First-principles data

crystal & space group & case & functional & remark & result \\
\hline
Mg$_{4}$IrZn$_{2}$ & R$\bar{3}$m, #166 & - & DFT-r2SCAN & - & colour CIELAB (L*) 84; colour CIELAB (a*) 0.00; colour CIELAB (b*) 4; colour CIELAB (C*) 4 \\
ScTa2C2 & C2/c & - & DFT-r2SCAN & - & electrons per atom (filled shells, Sc 3d) 1.8; band centre from the Fermi level (filled shells, Sc 3d) -2.64 eV; electrons per atom (filled shells, Ta 5d) 3.8; band centre from the Fermi level (filled shells, Ta 5d) -3.24 eV; electrons per atom (filled shells, C 2p) 3.3; band centre from the Fermi level (filled shells, C 2p) -4.01 eV \\
VRh$_{5}$Zn$_{4}$ & P4/mmm, #123 & - & DFT-r2SCAN & metallic, and in good metals electrons carry most of the heat & bulk over shear modulus 2.90; longitudinal sound speed 5.38 km/s; transverse sound speed 2.62 km/s; mean sound speed 2.94 km/s; Debye temperature 369 K; minimum lattice thermal conductivity 1.0 W/(m K) \\
GaAl$_{14}$Ge & Amm2, #38 & - & DFT-r2SCAN & - & mean Bader basin volume (Ga) 19.1 Å³; mean Bader basin volume (Al) 15.5 Å³; mean Bader basin volume (Ge) 22.0 Å³ \\
Fe3O2F4 & Cmmm & - & r²SCAN+U & - & mean electron mass 20.00 m_e \\
Pd8AlGe2 & C2/m & - & DFT-r2SCAN & - & colour CIELAB (L*) 79; colour CIELAB (a*) 1; colour CIELAB (b*) 3; colour CIELAB (C*) 3 \\
FrRb2TaTe4 & I-42m & - & r²SCAN+rVV10 shifted to the HSE06 gap & - & refractive index at long wavelengths 2.29; electronic permittivity 5.25; refractive index at 589 nm 2.74; birefringence at long wavelengths 0.019; birefringence at 589 nm 0.096; onset of direct absorption at 1 per μm 2.07 eV \\
In$_{2}$Ga$_{2}$PSb$_{3}$ & Cm, #8 & under 4.5 GPa & DFT-r2SCAN & - & lowest optical phonon at the zone centre (negative if imaginary) 33.66 cm⁻¹ \\
Sr$_{3}$Al$_{2}$PuO$_{9}$ & P$\bar{3}$m1, #164 & - & DFT-r2SCAN & - & mean electron mass 14.00 m_e \\
Cu2UO2(PO4)2 & C2/m & - & r²SCAN and HSE06 & - & static permittivity 7 \\
Bi$_{6}$WO$_{12}$ & R$\bar{3}$, #148 & - & DFT-r2SCAN & - & volume 16 Å³/atom \\
L10 TiRh & - & uniaxial ε_[001] = +3%, ε$_{⊥}$ = 0 & DFT (LDA) & - & mean Fermi velocity 3.579 10⁵ m/s; energy relative to the unstrained cell 11.47 meV/atom; uniaxial stress, positive in tension 8.537 GPa \\
LiAcFeH$_{6}$ & P3m1, #156 & -0.5% axial strain in the [0001] direction & DFT-r2SCAN & - & mean electron mass 0.96 m_e \\
BaCaZnAs$_{2}$ & Cmc2$_{1}$, #36 & - & r²SCAN+rVV10 & - & highest phonon frequency 255 cm-1; mean phonon frequency 137 cm-1; Debye temperature of the mean phonon frequency 263 K; widest phonon gap 0 cm-1; zero point energy 25.5 meV/atom; isochoric specific heat at 298 K 0.305 J/(g K) \\
BaSr$_{2}$TeO$_{6}$ & R$\bar{3}$, #148 & - & DFT-r2SCAN & - & quadrupole coupling size (Sr) 46.4 MHz; highest NQR line (Sr) 7.73 MHz; field gradient Vzz (Te) -1.18 ×10²¹ V/m²; field gradient's asymmetry (Te) 0.00; field gradient Vzz (O) 10.2 ×10²¹ V/m²; field gradient's asymmetry (O) 0.23 \\
Tl$_{5}$Pu$_{3}$O$_{12}$ & P$\bar{6}$2m, #189 & - & DFT-r2SCAN & - & calculated band gap 0.0 eV \\